Calculated properties

compound & space group & functional & result \\
\hline
lead cadmium telluride PbCd$_3$Te$_4$ & Cm, monoclinic & HSE06 & frequency of the lowest Γ-point optical mode (negative values denote imaginary frequencies) 18.73 1/cm \\
Rb$_2$PtSeS & Imm2, orthorhombic & HSE06 & theoretical direct band gap 2.89 eV; theoretical SOC-corrected band gap 2.18 eV; theoretical direct gap E$_g$,dir with spin-orbit coupling included 2.79 eV \\